Q: What does SCAN+rVV10 give for TiIr2Au in P4/mmm, #123?
A: The volume of the unit cell (Z = 1) is 57.54 Å³ and the volume per atom is 14.38 Å³.

Task: estimate the r²SCAN result for Rh2ZnTe in I4/mmm, #139.
Answer: unit cell volume (16 atoms) 307.7 Å³

Q: What does HSE06+D3(BJ) give for AgH4WNS4 in I-4, #82?
A: The volume of the conventional unit cell (22 atoms) is 349.9 Å³ and the volume per atom is 15.91 Å³.

Task: estimate the PBEsol result for MgCu2SiOTe3 in Cm, #8.
Answer: volume of the conventional unit cell (Z = 2) 348.4 Å³